DFT results

At the PET-MAD-S 1.6 (machine-learned potential) level, GeHf5N8 (I-4) shows a unit cell volume (Z = 2) of 361.3 Å³.
At the PBE level, NiSi2 (Fm-3m) shows a conventional cell volume of 162.0 Å³ and a number of atoms in the cell of 12.